First-principles data

r²SCAN+rVV10 run on MgF2(100)/IrO2(100) interface (remark: this method missed its lab check) finished: zero-frequency relative permittivity of the film's bulk crystal in the out-of-plane direction = 5.29, surface-normal component of the film material's bulk electronic dielectric tensor = 1.96
r²SCAN+rVV10 run on trigonal La2O3(0001)/Ta(111) interface (remark: this method missed its lab check) finished: zero-frequency relative permittivity of the film's bulk crystal in the out-of-plane direction = 24.9, surface-normal component of the film material's bulk electronic dielectric tensor = 4.42
r²SCAN+rVV10 run on Zr3GeO8(103)/Fe(110) interface (remark: this method missed its lab check) finished: zero-frequency relative permittivity of the film's bulk crystal in the out-of-plane direction = 19.2, surface-normal component of the film material's bulk electronic dielectric tensor = 4.68
r²SCAN+rVV10 run on Pnma LaScO3(100) on Pnma SrRuO3(100) (remark: this method missed its lab check) finished: zero-frequency relative permittivity of the film's bulk crystal in the out-of-plane direction = 28.2, surface-normal component of the film material's bulk electronic dielectric tensor = 4.65